{"formula": "Ga3P2Sb", "sg": "I-4m2", "xc": "PET-MAD-S 1.6+D3(BJ) (machine-learned potential)", "unit cell volume [Å³]": 270.1, "number of atoms in the cell": 12}
{"formula": "Hf2ZrTi3N6", "sg": "C2/m", "xc": "r²SCAN+SOC", "unit cell volume [Å³]": 255.9, "number of atoms in the cell": 24}